Simulation summary

DFT (PBEsol) run on tetragonal Y2MgS3 (space group I4/mmm) finished: unit cell volume = 235.0 Å³, number of formula units Z = 2, volume per atom = 19.58 Å³